DFT results

When rock-salt vanadium mononitride (space group Fm-3m) is calculated with optB86b-vdW, the conventional cell volume (Z = 4) is 68.80 Å³.
When 16H polytype of cadmium(II) iodide (space group P6_3mc) is calculated with r2SCAN+rVV10, the conventional cell volume (24 atoms) is 861.1 Å³.
When Ti2InC (space group P63/mmc) is calculated with r2SCAN+rVV10, the conventional cell volume (Z = 2) is 119.0 Å³.
When Na2CuSbS4 (space group I-42m) is calculated with r2SCAN meta-GGA, the conventional cell volume (16 atoms) is 390.6 Å³.
When TaVIr6Al4 (space group I4/mmm) is calculated with SOGGA, the conventional cell volume is 328.7 Å³ and the number of formula units Z is 2.
When CuNi5O8 (space group F-43m) is calculated with DFT (PBEsol), the conventional cell volume (56 atoms) is 521.0 Å³.
When Al3InN4 (space group P-43m) is calculated with optB88-vdW, the conventional cell volume is 95.52 Å³, the number of formula units Z is 1 and the volume per atom is 11.94 Å³.
When ZrTiRuN3 (space group P312) is calculated with DFT (PBEsol), the conventional cell volume is 123.3 Å³ and the number of atoms in the cell is 12.
We ran LAK on Ge5C3 (space group Amm2) and found that its conventional cell volume (Z = 2) is 251.0 Å³ and its volume per atom is 15.69 Å³.
When Ag2Al2SO3 (space group Pc) is calculated with DFT-LDA, the conventional cell volume (16 atoms) is 220.5 Å³.
When TiMn5O8 (space group C2/m) is calculated with PBE+U, the conventional cell volume is 670.3 Å³ and the number of atoms in the cell is 56.
We ran DFT-LDA on NbSe2F (space group P4/mmm) and found that its conventional cell volume (Z = 1) is 97.78 Å³.
When Ge3Ta5C5Sn3 (space group P3m1) is calculated with rev-vdW-DF2, the conventional cell volume (16 atoms) is 284.4 Å³ and the volume per atom is 17.78 Å³.
When Pu4As3P (space group Pm-3m) is calculated with DFT (PBEsol), the conventional cell volume (8 atoms) is 187.0 Å³ and the volume per atom is 23.38 Å³.
When Sc2SnTe4 (space group Cmmm) is calculated with r2SCAN meta-GGA, the conventional cell volume (Z = 2) is 419.8 Å³ and the volume per atom is 29.99 Å³.
When Hf2PtTe6 (space group P-3m1) is calculated with HSE06+D3(BJ), the conventional cell volume is 239.6 Å³ and the number of atoms in the cell is 9.
When As4S3Te3 (space group R3m) is calculated with DFT-LDA, the conventional cell volume (hexagonal axes, 30 atoms) is 694.4 Å³.
We ran PET-OMAD-S (machine-learned potential) on magnesium germanide (space group P4/nmm) and found that its conventional cell volume (Z = 2) is 121.4 Å³ and its volume per atom is 20.23 Å³.
We ran MS2 on Cs2In2(Te4O10)(TeO3)2 (space group P-1) and found that its conventional cell volume (26 atoms) is 479.7 Å³.
When Sr2AgAu3As4 (space group P-4m2) is calculated with r2SCAN meta-GGA, the conventional cell volume is 222.0 Å³ and the number of formula units Z is 1.
We ran r2SCAN meta-GGA on Zr2AgIn (space group I4/mmm) and found that its conventional cell volume (Z = 2) is 168.4 Å³.
When SrIr3B2 (space group P6/mmm) is calculated with r2SCAN meta-GGA, the conventional cell volume is 82.26 Å³, the number of formula units Z is 1 and the volume per atom is 13.71 Å³.
When Li2MnN2 (space group P-3m1) is calculated with r2SCANh, the conventional cell volume (Z = 1) is 40.85 Å³.
When Hg4S2SeTe (space group P3m1) is calculated with PET-OMat-S (machine-learned potential), the conventional cell volume (8 atoms) is 242.9 Å³.
When Li5AuTa2Te8 (space group P-42m) is calculated with r2SCAN meta-GGA, the conventional cell volume (16 atoms) is 564.8 Å³.
When nickel (space group Pm-3n) is calculated with EAM (force field), the conventional cell volume (8 atoms) is 90.55 Å³ and the volume per atom is 11.32 Å³.
We ran r2SCAN+rVV10 on Cs2Cu2CrTe4 (space group C2/m) and found that its conventional cell volume (Z = 2) is 534.8 Å³.
When Sr2PdBi3 (space group Pmm2) is calculated with r2SCAN+rVV10, the conventional cell volume is 195.0 Å³ and the number of formula units Z is 1.
When Ba2NiH6 (space group Cmce) is calculated with r2SCAN meta-GGA, the conventional cell volume is 492.8 Å³, the number of formula units Z is 4 and the volume per atom is 13.69 Å³.
We ran r2SCAN+rVV10 on Tm2AlTe (space group Cmcm) and found that its conventional cell volume (Z = 4) is 410.7 Å³.
When HfTiCl8 (space group P2) is calculated with r2SCAN+rVV10, the conventional cell volume is 257.1 Å³, the number of atoms in the cell is 10 and the volume per atom is 25.71 Å³.
We ran r2SCAN+U on CsMo(AsO4)2 (space group P-1) and found that its conventional cell volume is 208.4 Å³ and its number of atoms in the cell is 12.